First-principles data

compound, symmetry, case, method, result
AgInC4N4, P-43m, at 6 GPa, r2SCAN, lowest optical phonon at the zone centre (negative if imaginary) -119.9 cm⁻¹; mean electronic relative permittivity 2.406; long-wavelength refractive index (mean over directions) 1.551; birefringence (extraordinary less ordinary index) 0.000
In2SnS, I-42d, uniaxially strained by +1.5% along [110], r2SCAN, lowest optical phonon at the zone centre (negative if imaginary) 42.92 cm⁻¹